DFT-r2SCAN gives chalcopyrite silver aluminium selenide [#122] (uniaxial strain ∥ [110]: +1.6%, transverse dimensions constant) an onset of strong absorption (10 per μm) of 3.249 eV, a reflectance at 589 nm of 21.70 %, a refractive index at 589 nm of 2.739, an extinction coefficient at 589 nm of 0.111, a refractive index at 193 nm of 2.472 and an extinction coefficient at 193 nm of 1.667. As measured, unstrained AgAlSe2 (chalcopyrite, I-42d) has a refractive index of 2.47.
DFT-HSE06 gives YLuN2 [P-3m1] an onset of strong absorption (10 per μm) of 1.794 eV, a reflectance at 589 nm of 29.37 %, a refractive index at 589 nm of 2.987, a refractive index at 193 nm of 2.459 and an extinction coefficient at 193 nm of 0.946.
DFT (LDA) gives krypton [#225] an onset of strong absorption (10 per μm) of 7.420 eV, a reflectance at 589 nm of 3.023 %, a refractive index at 589 nm of 1.421, an extinction coefficient at 589 nm of 0.000, a refractive index at 193 nm of 1.595 and an extinction coefficient at 193 nm of 0.000. In the lab, Kr (solid, Fm-3m) shows a refractive index of 1.346 (at 546.1 nm, solid at the triple point).
DFT-HSE06 gives Cu$_{2}$CdSiS$_{2}$Te$_{2}$ [#5] an onset of strong absorption (10 per μm) of 2.699 eV, a reflectance at 589 nm of 27.07 %, a refractive index at 589 nm of 3.163, an extinction coefficient at 589 nm of 0.133, a refractive index at 193 nm of 2.163 and an extinction coefficient at 193 nm of 1.889.
DFT-HSE06 predicts that silver thiogallate [#160] (at the lattice parameters of AgAlS$_{2}$) has an onset of strong absorption (10 per μm) of 3.365 eV, a reflectance at 589 nm of 23.66 %, a refractive index at 589 nm of 2.893, an extinction coefficient at 589 nm of 0.030, a refractive index at 193 nm of 2.281 and an extinction coefficient at 193 nm of 1.850. Experiment gives unstrained AgGaS2 (chalcopyrite, I-42d) a refractive index of 2.4 (mid-infrared).